Computed values

Q: What does PBEsol+DMFT give for V2SnS4Se2 (space group P3m1)?
A: The long-time d-shell moment in the paramagnet (maximum over sites) is 0.518 μ_B, the largest instantaneous d-electron local moment is 1.822 μ_B and the mass enhancement m*/m is 1.383.

Q: What does PBEsol+DMFT give for Mn2CoAl2B2 (space group Cmmm)?
A: The long-time d-shell moment in the paramagnet (maximum over sites) is 0.437 μ_B, the largest instantaneous d-electron local moment is 1.873 μ_B and the mass enhancement m*/m is 1.620.

Q: What does PBEsol+DMFT give for VSnTeS2Se (space group Cm)?
A: The long-time d-shell moment in the paramagnet (maximum over sites) is 1.198 μ_B, the largest instantaneous d-electron local moment is 2.106 μ_B and the mass enhancement m*/m is 2.071.

Q: What does PBEsol+DMFT give for the (001) surface plane of TiCuSb (space group I4/mmm) (13.4 Å slab)?
A: The long-time d-shell moment in the paramagnet (maximum over sites) is 0.432 μ_B, the largest instantaneous d-electron local moment is 1.709 μ_B and the mass enhancement m*/m is 1.326.

Q: What does PBEsol+DMFT give for CuPbF6 (space group P3)?
A: The long-time d-shell moment in the paramagnet (maximum over sites) is 0.934 μ_B and the largest instantaneous d-electron local moment is 0.986 μ_B.

Q: What does PBEsol+DMFT give for Pb2MnO3 (space group Immm) (remark: not the ground state)?
A: The long-time d-shell moment in the paramagnet (maximum over sites) is 4.220 μ_B and the largest instantaneous d-electron local moment is 4.320 μ_B.

Q: What does PBEsol+DMFT give for 2-MnP4 (+2% (010) biaxial strain)?
A: The long-time d-shell moment in the paramagnet (maximum over sites) is 0.000 μ_B and the largest instantaneous d-electron local moment is 1.683 μ_B.

Q: What does PBEsol+DMFT give for Lu2NiZn (space group Amm2)?
A: The long-time d-shell moment in the paramagnet (maximum over sites) is 0.030 μ_B, the largest instantaneous d-electron local moment is 1.004 μ_B and the mass enhancement m*/m is 1.044.

Q: What does PBEsol+DMFT give for CrP2Se6 (space group R3) (-1.5% (0001) biaxial strain)?
A: The long-time d-shell moment in the paramagnet (maximum over sites) is 3.005 μ_B and the largest instantaneous d-electron local moment is 3.288 μ_B.

Task: estimate the PBEsol+DMFT result for As substituting for S (site 3 of 3) in Y3MnAlS7 (space group P63) (1 in 14) (remark: not the ground state).
Answer: long-time d-shell moment in the paramagnet (maximum over sites) 4.457 μ_B and largest instantaneous d-electron local moment 4.522 μ_B

Task: estimate the PBEsol+DMFT result for CrB-type VB (space group Cmcm).
Answer: long-time d-shell moment in the paramagnet (maximum over sites) 0.074 μ_B, largest instantaneous d-electron local moment 1.761 μ_B and mass enhancement m*/m 1.178

Task: estimate the PBEsol+DMFT result for the Rh_Mg defect in B3 MgSe (6.25% Rh substitution).
Answer: long-time d-shell moment in the paramagnet (maximum over sites) 2.357 μ_B and largest instantaneous d-electron local moment 2.458 μ_B

Task: estimate the PBEsol+DMFT result for Te substituting for S (next to 3 Sn) in VSn3S8 (space group R-3m) (1 in 16).
Answer: long-time d-shell moment in the paramagnet (maximum over sites) 1.312 μ_B and largest instantaneous d-electron local moment 2.063 μ_B

Q: What does PBEsol+DMFT give for SrHfCoAs2 (space group I-4m2)?
A: The long-time d-shell moment in the paramagnet (maximum over sites) is 0.685 μ_B, the largest instantaneous d-electron local moment is 1.547 μ_B and the mass enhancement m*/m is 1.965.

Task: estimate the PBEsol+DMFT result for NiPS (space group Pca2_1).
Answer: long-time d-shell moment in the paramagnet (maximum over sites) 0.145 μ_B, largest instantaneous d-electron local moment 1.067 μ_B and mass enhancement m*/m 1.248

Task: estimate the PBEsol+DMFT result for CuMn4GaSe8 (space group I-4m2).
Answer: long-time d-shell moment in the paramagnet (maximum over sites) 3.692 μ_B and largest instantaneous d-electron local moment 3.854 μ_B